Computed values

PET-OMAD-S+D3(BJ) (machine-learned potential) gives Ga2SiTe (I-42d) a wavenumber of the lowest-lying optical phonon at the Brillouin zone centre (negative if imaginary) of 58.66 cm-1, a lattice thermal conductivity at 300 K, averaged over x, y and z of 9.162 W/(m·K), a lattice thermal conductivity perpendicular to the c axis at 300 K of 9.486 W/(m·K), a phonon thermal conductivity along the c-axis at 300 K of 8.516 W/(m·K) and an average κL at 300 K (isotopically pure) of 9.441 W/(m·K). r2SCAN+rVV10 gives orthorhombic Ag2GeS3(110) with a rhombohedral Bi(01-12) overlayer (remark: this method failed a lab check: work of separation) a W_sep of 0.56 J/m2. a hydrogen-like model (on r2SCAN's band mass) gives the Ag vacancy in delafossite AgAlO2 (R-3m) (remark: a hydrogen-like estimate) an acceptor energy level EA measured from the top of the valence band of 0.15 eV and a distance of the deepest charge transition level from the closer band edge of 0.15 eV. PET-MAD-S 1.6 (machine-learned potential) gives a neutral Hf antisite on the Zn site in HfWZn4 (F-43m) (24 atoms per supercell, pure elements as reference) a ΔEf of 1.27 eV. r²SCAN gives a dilute Cu solute in BaMo6S8 (R-3) (remark: it replaces Ba; with a chemical potential of -4.17 eV for the replaced atom) a heat of solution with respect to the pure elemental solute of 1.45 eV. r²SCAN gives Sr2ZnIn7 (P-4m2) a L* of 82, an a* value of 0.00, a color parameter b* of -4 and a chroma (C*ab) of 4. r2SCAN+rVV10 predicts that Sr2InBiN (P4/mmm) has a density of states at the Fermi energy of 0.15 per eV per atom. PET-OMat-S (machine-learned potential) gives FePdSe4 (R-3) a bulk modulus B of 97 GPa.